Simulation summary

| Formula | Space group | Method | Result |
|---|---|---|---|
| TiTaGaC | P3̄m1 | PET-MAD-S 1.6 (machine-learned potential) | cell volume V (8 atoms) 111.0 Å³ |
| Tl2S | P-3 | HSE06+D3 | cell volume V 248.7 Å³; number of formula units Z 3; volume per atom 27.63 Å³ |
| Mg2Ni5CuB2 | P4/mbm | DFT-r2SCAN | cell volume V (20 atoms) 213.0 Å³ |
| TlCuSe | P4/nmm | BEEF-vdW | cell volume V (6 atoms) 148.7 Å³ |